{"compound": "LaRh₂Pt₃", "space_group": "Cmmm", "method": "r2SCAN meta-GGA", "remark": "metallic, and in good metals electrons carry most of the heat", "Wiedemann–Franz electronic thermal conductivity at 300 K [W/m·K]": 34, "Pugh's ductility index (B/G)": 2.37, "P-wave velocity VP [km s⁻¹]": 4.59, "transverse sound velocity [km s⁻¹]": 2.39, "average sound velocity [km s⁻¹]": 2.67, "characteristic Debye temperature Θ [K]": 303, "minimum lattice contribution to the thermal conductivity [W/m·K]": 0.76}
{"compound": "RuCuZn₂", "space_group": "P4/mmm", "method": "r2SCAN meta-GGA", "remark": "metallic, and in good metals electrons carry most of the heat", "Wiedemann–Franz electronic thermal conductivity at 300 K [W/m·K]": 88, "Pugh's ductility index (B/G)": 2.23, "P-wave velocity VP [km s⁻¹]": 5.41, "transverse sound velocity [km s⁻¹]": 2.87, "average sound velocity [km s⁻¹]": 3.20, "characteristic Debye temperature Θ [K]": 407, "minimum lattice contribution to the thermal conductivity [W/m·K]": 1.1}
{"compound": "tetragonal germanium arsenide", "method": "r2SCAN meta-GGA", "remark": "metallic, and in good metals electrons carry most of the heat", "Wiedemann–Franz electronic thermal conductivity at 300 K [W/m·K]": 82, "Pugh's ductility index (B/G)": 1.68, "P-wave velocity VP [km s⁻¹]": 4.64, "transverse sound velocity [km s⁻¹]": 2.67, "average sound velocity [km s⁻¹]": 2.97, "characteristic Debye temperature Θ [K]": 323, "minimum lattice contribution to the thermal conductivity [W/m·K]": 0.74}
{"compound": "Ta₅N₆", "space_group": "P6₃/mcm", "system": "at T = 300 K", "method": "r2SCAN meta-GGA", "remark": "metallic, and in good metals electrons carry most of the heat; the lattice part leaves out scattering by electrons, so may be too high", "Wiedemann–Franz electronic thermal conductivity at 300 K [W/m·K]": 5.3, "lattice contribution to the thermal conductivity [W/m·K]": 11, "lattice thermal conductivity without isotope scattering [W/m·K]": 11, "lattice thermal conductivity at a crystallite size of 100 nm [W/m·K]": 7.1, "lattice thermal diffusivity [mm²/s]": 4.0, "constant-volume volumetric heat capacity ρc_v [MJ/(m³ K)]": 2.77, "anharmonic phonon line width in % of frequency (heat-capacity-weighted average)": 0.92}
{"compound": "Ti5As3", "space_group": "Pnma", "method": "r2SCAN meta-GGA", "remark": "metallic, and in good metals electrons carry most of the heat", "PBEsol Wiedemann-Franz electronic thermal conductivity κel at 300 K [W/m·K]": 2.6, "Pugh's ductility index (B/G)": 2.43, "P-wave velocity VP [km s⁻¹]": 6.08, "transverse sound velocity [km s⁻¹]": 3.14, "average sound velocity [km s⁻¹]": 3.51, "characteristic Debye temperature Θ [K]": 415, "minimum lattice contribution to the thermal conductivity [W/m·K]": 1.1}
{"compound": "Zr₂CuGe₂", "space_group": "C2/m", "method": "r2SCAN meta-GGA", "remark": "metallic, and in good metals electrons carry most of the heat", "Wiedemann–Franz electronic thermal conductivity at 300 K [W/m·K]": 18, "Pugh's ductility index (B/G)": 1.74, "P-wave velocity VP [km s⁻¹]": 5.74, "transverse sound velocity [km s⁻¹]": 3.27, "average sound velocity [km s⁻¹]": 3.64, "characteristic Debye temperature Θ [K]": 419, "minimum lattice contribution to the thermal conductivity [W/m·K]": 1.0}
{"compound": "L12 VIr₃", "method": "r2SCAN meta-GGA", "remark": "metallic, and in good metals electrons carry most of the heat", "Wiedemann–Franz electronic thermal conductivity at 300 K [W/m·K]": 67, "Pugh's ductility index (B/G)": 1.49, "P-wave velocity VP [km s⁻¹]": 5.92, "transverse sound velocity [km s⁻¹]": 3.52, "average sound velocity [km s⁻¹]": 3.90, "characteristic Debye temperature Θ [K]": 484, "minimum lattice contribution to the thermal conductivity [W/m·K]": 1.3}
{"compound": "La₂Rh₃Al", "space_group": "R3̄m", "method": "r2SCAN meta-GGA", "remark": "metallic, and in good metals electrons carry most of the heat", "Wiedemann–Franz electronic thermal conductivity at 300 K [W/m·K]": 28, "Pugh's ductility index (B/G)": 2.80, "P-wave velocity VP [km s⁻¹]": 4.41, "transverse sound velocity [km s⁻¹]": 2.17, "average sound velocity [km s⁻¹]": 2.44, "characteristic Debye temperature Θ [K]": 271, "minimum lattice contribution to the thermal conductivity [W/m·K]": 0.68}
{"compound": "yttrium tetraboride", "space_group": "P4/mbm", "system": "at T = 300 K", "method": "r2SCAN meta-GGA", "remark": "metallic, and in good metals electrons carry most of the heat; the lattice part leaves out scattering by electrons, so may be too high", "Wiedemann–Franz electronic thermal conductivity at 300 K [W/m·K]": 39, "κL along a [W/m·K]": 41, "κ_lat (b axis) [W/m·K]": 41, "phonon thermal conductivity parallel to c [W/m·K]": 44, "measured": "thermal conductivity = 29.16 W/(m K) (ceramic, 298 K, pressed and sintered, 22-30% porosity, converted to zero porosity, steady-state method), thermal conductivity = 29 W/(m K) (ceramic, 300 K)"}
{"compound": "SmB₂C₂", "space_group": "P4/mbm", "method": "r2SCAN meta-GGA", "remark": "metallic, and in good metals electrons carry most of the heat", "Wiedemann–Franz electronic thermal conductivity at 300 K [W/m·K]": 46, "Pugh's ductility index (B/G)": 1.37, "P-wave velocity VP [km s⁻¹]": 7.70, "transverse sound velocity [km s⁻¹]": 4.68, "average sound velocity [km s⁻¹]": 5.17, "characteristic Debye temperature Θ [K]": 698, "minimum lattice contribution to the thermal conductivity [W/m·K]": 2.0}
{"compound": "Zr₃TaC₄", "space_group": "Cmmm", "method": "r2SCAN meta-GGA", "remark": "metallic, and in good metals electrons carry most of the heat", "Wiedemann–Franz electronic thermal conductivity at 300 K [W/m·K]": 44, "Pugh's ductility index (B/G)": 1.31, "P-wave velocity VP [km s⁻¹]": 7.89, "transverse sound velocity [km s⁻¹]": 4.86, "average sound velocity [km s⁻¹]": 5.36, "characteristic Debye temperature Θ [K]": 688, "minimum lattice contribution to the thermal conductivity [W/m·K]": 1.8}
{"compound": "Ti₄IrAg", "space_group": "P4/mmm", "method": "r2SCAN meta-GGA", "remark": "metallic, and in good metals electrons carry most of the heat", "Wiedemann–Franz electronic thermal conductivity at 300 K [W/m·K]": 28, "Pugh's ductility index (B/G)": 2.02, "P-wave velocity VP [km s⁻¹]": 5.43, "transverse sound velocity [km s⁻¹]": 2.96, "average sound velocity [km s⁻¹]": 3.30, "characteristic Debye temperature Θ [K]": 388, "minimum lattice contribution to the thermal conductivity [W/m·K]": 0.98}
{"compound": "Pd₂As", "space_group": "Cmc2₁", "method": "r2SCAN meta-GGA", "remark": "metallic, and in good metals electrons carry most of the heat", "Wiedemann–Franz electronic thermal conductivity at 300 K [W/m·K]": 8.7, "Pugh's ductility index (B/G)": 3.98, "P-wave velocity VP [km s⁻¹]": 4.06, "transverse sound velocity [km s⁻¹]": 1.76, "average sound velocity [km s⁻¹]": 1.99, "characteristic Debye temperature Θ [K]": 237, "minimum lattice contribution to the thermal conductivity [W/m·K]": 0.68}
{"compound": "V₄AuAlC₂", "space_group": "P6̄m2", "method": "r2SCAN meta-GGA", "remark": "metallic, and in good metals electrons carry most of the heat", "Wiedemann–Franz electronic thermal conductivity at 300 K [W/m·K]": 28, "Pugh's ductility index (B/G)": 1.68, "P-wave velocity VP [km s⁻¹]": 6.75, "transverse sound velocity [km s⁻¹]": 3.89, "average sound velocity [km s⁻¹]": 4.32, "characteristic Debye temperature Θ [K]": 560, "minimum lattice contribution to the thermal conductivity [W/m·K]": 1.5}
{"compound": "CaCu5-type YCu5", "space_group": "P6/mmm", "method": "r2SCAN meta-GGA", "remark": "metallic, and in good metals electrons carry most of the heat", "Wiedemann–Franz electronic thermal conductivity at 300 K [W/m·K]": 85, "Pugh's ductility index (B/G)": 2.61, "P-wave velocity VP [km s⁻¹]": 4.91, "transverse sound velocity [km s⁻¹]": 2.47, "average sound velocity [km s⁻¹]": 2.77, "characteristic Debye temperature Θ [K]": 338, "minimum lattice contribution to the thermal conductivity [W/m·K]": 0.92}
{"compound": "RhIr₂", "space_group": "Immm", "method": "r2SCAN meta-GGA", "remark": "metallic, and in good metals electrons carry most of the heat", "Wiedemann–Franz electronic thermal conductivity at 300 K [W/m·K]": 110, "Pugh's ductility index (B/G)": 1.62, "P-wave velocity VP [km s⁻¹]": 5.75, "transverse sound velocity [km s⁻¹]": 3.34, "average sound velocity [km s⁻¹]": 3.71, "characteristic Debye temperature Θ [K]": 458, "minimum lattice contribution to the thermal conductivity [W/m·K]": 1.2}